Calculated properties

formula, symmetry, theory, current spin polarisation P [%]
V5LiCl12, "C2/m, #12", r2SCAN+U+rVV10, 100
Y5Rh2O12, C2/m, r²SCAN, -100
Am2O2(SO4), C2/c, r²SCAN, 100
Np3ScNa4N8, "C2/m, #12", r²SCAN, 100
InCe3Tl3S8, "R-3m, #166", r2SCAN+rVV10, 93
K4Pu3HfTe8, R-3m, r2SCAN+rVV10, 100